Calculated properties

Within r2SCAN+rVV10, La2NiBi4 [P-4m2] is found to have a unit-cell volume (Z = 1) of 204.6 Å³ and a volume per atom of 29.23 Å³.
Within SCAN, GaBN2 [R3m] is found to have a unit-cell volume (hexagonal axes) of 103.2 Å³ and a number of atoms in the cell of 12.
Within rVV10, Pb4F4I3Br [I4mm] is found to have a unit-cell volume of 628.9 Å³ and a number of atoms in the cell of 24.
Within r2SCAN, LiSrAuC4 [C2] is found to have a unit-cell volume of 251.2 Å³ and a number of atoms in the cell of 14.
Within PBEsol, NiTi2Te4 [C2/m] is found to have a unit-cell volume (14 atoms) of 304.3 Å³.
Pb2TiSnO6 [P4/mmm] was studied in PBE, where its unit-cell volume equals 133.9 Å³, its number of atoms in the cell equals 10 and its volume per atom equals 13.39 Å³.
WMoTi4Se2Te10 [Cm] was studied in rVV10, where its unit-cell volume (36 atoms) equals 964.3 Å³.
Within SevenNet-0 (machine-learned potential), ZrTiO4 [P21/m] is found to have a unit-cell volume (12 atoms) of 232.4 Å³ and a volume per atom of 19.37 Å³.